We ran r2SCAN on Dy 3d in tetragonal Dy3 Ga2 in I4/mcm (reference: dysprosium, in space group 194) and found that its XPS chemical shift is 0.19 eV, its initial-state shift is 0.01 eV and its screening contribution to the core-level shift is 0.18 eV.

When Lu 4d in bixbyite Lu2O3 (reference: lutetium, in space group 194) is calculated with r2SCAN, the XPS chemical shift is -1.48 eV, the initial-state shift is -3.51 eV and the screening contribution to the core-level shift is 2.04 eV.